compound, space group, method, result, expt.
MgFeAl6Si2O12(BO3)2, Pmc21, HSE06, maximum absolute local magnetic moment on Fe (atomic-sphere integration) 3.40 μ_B, -
LiMn3O8Zn2, "C2/m, monoclinic", HSE06, maximum absolute local magnetic moment on Mn (atomic-sphere integration) 3.32 μ_B, -
CdI2-type cobaltous bromide, -, HSE06, maximum absolute local magnetic moment on Co (atomic-sphere integration) 2.68 μ_B; maximum absolute local magnetic moment on Br (atomic-sphere integration) 0.11 μ_B, "ordered moment = 2.8 μB (hexagonal, for Co, neutron diffraction)"
Cl2ITi, "P-1, triclinic", HSE06, maximum absolute local magnetic moment on Ti (atomic-sphere integration) 0.83 μ_B, -
FeO8P2Pa, "P-1, triclinic", HSE06, maximum absolute local magnetic moment on Fe (atomic-sphere integration) 3.52 μ_B; maximum absolute local magnetic moment on Pa (atomic-sphere integration) 0.86 μ_B, -
Ca6N5Ni, "P63/mcm, hexagonal", HSE06, maximum absolute local magnetic moment on Ni (atomic-sphere integration) 0.56 μ_B, -
Fe3Li3NiO8, "R-3m, rhombohedral", HSE06, maximum absolute local magnetic moment on Fe (atomic-sphere integration) 4.03 μ_B; maximum absolute local magnetic moment on O (atomic-sphere integration) 0.33 μ_B, -
La2O6TiV, "P21/c, monoclinic", HSE06, maximum absolute local magnetic moment on V (atomic-sphere integration) 2.08 μ_B, -
AgF6MgNi, "C2/c, monoclinic", HSE06, maximum absolute local magnetic moment on Ni (atomic-sphere integration) 1.72 μ_B; maximum absolute local magnetic moment on Ag (atomic-sphere integration) 0.65 μ_B, -
F8Li3Ti, "Cmcm, orthorhombic", HSE06, maximum absolute local magnetic moment on F (atomic-sphere integration) 0.48 μ_B, -
CoOBr2, Immm, HSE06, maximum absolute local magnetic moment on Co (atomic-sphere integration) 2.40 μ_B; maximum absolute local magnetic moment on O (atomic-sphere integration) 0.50 μ_B; maximum absolute local magnetic moment on Br (atomic-sphere integration) 0.29 μ_B, -
GaMnNbO6, "P42nm, tetragonal", HSE06, maximum absolute local magnetic moment on Mn (atomic-sphere integration) 2.63 μ_B, -